Computed values

Ag1 Br4 Rb2 Tl1 [#63] by r2SCAN+rVV10 → centre of gravity of the occupied Ag 4d states with respect to the top of the valence band -2.00 eV, n(Br 4p) per atom summed over filled states 5.6, centre of gravity of the occupied Br 4p states with respect to the top of the valence band -1.21 eV
Be1 Cs1 S4 U1 [#11] by r2SCAN+rVV10 → centre of gravity of the occupied S 3p states with respect to the top of the valence band -2.37 eV
Ca2 Pa1 Rb3 Te6 [#12] by r2SCAN+rVV10 → centre of gravity of the occupied Te 5s states with respect to the top of the valence band -9.46 eV, n(Te 5p) per atom summed over filled states 4.9, centre of gravity of the occupied Te 5p states with respect to the top of the valence band -1.06 eV
H1 S1 Se1 U1 [#160] by r2SCAN+rVV10 → centre of gravity of the occupied Se 4p states with respect to the top of the valence band -2.03 eV, n(S 3p) per atom summed over filled states 4.2, centre of gravity of the occupied S 3p states with respect to the top of the valence band -2.56 eV
Cs1 Na1 Pa1 S3 [#11] by r2SCAN+rVV10 → centre of gravity of the occupied S 3p states with respect to the top of the valence band -3.28 eV
Br6 Hg1 In2 Na2 [#12] by r2SCAN+rVV10 → centre of gravity of the occupied Br 4p states with respect to the top of the valence band -2.16 eV
Ag1 Ga1 Ge1 S4 [#1] by r²SCAN → centre of gravity of the occupied Ge 4s states with respect to the top of the valence band -10.33 eV, n(Ge 4p) per atom summed over filled states 2.2, n(S 3p) per atom summed over filled states 4.6, centre of gravity of the occupied S 3p states with respect to the top of the valence band -2.88 eV
Cu1 P2 Y1 Zn1 [#156] by r²SCAN → centre of gravity of the occupied P 3p states with respect to the top of the valence band -3.83 eV
Au2 B2 S1 Se3 [#5] by r²SCAN → centre of gravity of the occupied S 3p states with respect to the top of the valence band -4.92 eV
TlCdVCl6 [C2/c] by r2SCAN+U+rVV10 → centre of gravity of the occupied V 3d states with respect to the top of the valence band -1.82 eV, n(Cl 3p) per atom summed over filled states 5.5, centre of gravity of the occupied Cl 3p states with respect to the top of the valence band -2.35 eV
Cu1 S2 Sc1 Sr1 Te1 [#63] by r²SCAN → centre of gravity of the occupied Te 5p states with respect to the top of the valence band -3.09 eV, n(S 3p) per atom summed over filled states 5.0, centre of gravity of the occupied S 3p states with respect to the top of the valence band -3.73 eV
Ce1 Cs1 S2 [#166] by r2SCAN+rVV10 → centre of gravity of the occupied S 3p states with respect to the top of the valence band -2.99 eV
Ba1 Br4 Li1 Tl1 [#11] by r2SCAN+rVV10 → centre of gravity of the occupied Br 4p states with respect to the top of the valence band -1.25 eV
Au1 La1 S3 Sr1 [#63] by r²SCAN → centre of gravity of the occupied S 3p states with respect to the top of the valence band -2.31 eV
Cu1 Ga1 Mg2 S4 [#121] by r²SCAN → centre of gravity of the occupied S 3p states with respect to the top of the valence band -3.21 eV
As4 Cd1 Ga4 Se1 [#160] by r²SCAN → centre of gravity of the occupied As 4s states with respect to the top of the valence band -10.89 eV, n(As 4p) per atom summed over filled states 3.7, centre of gravity of the occupied As 4p states with respect to the top of the valence band -2.88 eV, n(Se 4p) per atom summed over filled states 5.0, centre of gravity of the occupied Se 4p states with respect to the top of the valence band -2.84 eV
Bi2 S1 Se2 [#160] by r2SCAN+rVV10 → centre of gravity of the occupied S 3p states with respect to the top of the valence band -2.41 eV
As1 Ca1 S1 Y1 [#160] by r²SCAN → centre of gravity of the occupied S 3p states with respect to the top of the valence band -3.38 eV
K2 S2 Se1 Si1 [#12] by r2SCAN+rVV10 → centre of gravity of the occupied S 3p states with respect to the top of the valence band -2.06 eV
RbTlHgCl6 [P312] by r2SCAN+rVV10 → centre of gravity of the occupied Hg 5d states with respect to the top of the valence band -4.88 eV, n(Cl 3p) per atom summed over filled states 5.5, centre of gravity of the occupied Cl 3p states with respect to the top of the valence band -1.35 eV
Ac1 Cd1 Cs1 Te3 [#63] by r2SCAN+rVV10 → centre of gravity of the occupied Ac 5f states with respect to the top of the valence band -2.06 eV, n(Te 5s) per atom summed over filled states 1.8, centre of gravity of the occupied Te 5s states with respect to the top of the valence band -9.93 eV, n(Te 5p) per atom summed over filled states 4.8, centre of gravity of the occupied Te 5p states with respect to the top of the valence band -1.31 eV
Cs1 Te4 Y1 [#125] by r2SCAN+rVV10 → centre of gravity of the occupied Te 5p states with respect to the top of the valence band -3.01 eV
LaHICl [P63mc] by r2SCAN+rVV10 → centre of gravity of the occupied I 5p states with respect to the top of the valence band -1.07 eV, n(Cl 3p) per atom summed over filled states 5.4, centre of gravity of the occupied Cl 3p states with respect to the top of the valence band -2.72 eV
Cl5 Na1 Pb1 Rb2 [#36] by r2SCAN+rVV10 → centre of gravity of the occupied Cl 3p states with respect to the top of the valence band -1.31 eV